First-principles data

r²SCAN, quasi-harmonic to first order gives Ba4Zr3O10 (I4/mmm, #139) a mode-averaged Grüneisen parameter at 300 K calculated with the r²SCAN functional of 1.32 and a (∂P/∂T)_V at 300 K (r2SCAN) of 2.93 MPa/K.